{"compound": "rhombohedral MgNiO2", "space_group": "#166", "method": "r2SCAN+U, quasi-harmonic to first order, at constant pressure", "constant-pressure heat capacity C_p at 300 K calculated with r2SCAN+U [J/(mol K)]": 78.4}
{"compound": "MgCr2O4", "space_group": "Fd-3m", "experimental value": "heat capacity 30.32 cal/(mol K) (298 K)", "method": "r2SCAN+U, quasi-harmonic to first order, at constant pressure, with the electrons' part, if any", "constant-pressure heat capacity C_p at 300 K calculated with r2SCAN+U [J/(mol K)]": 124.6}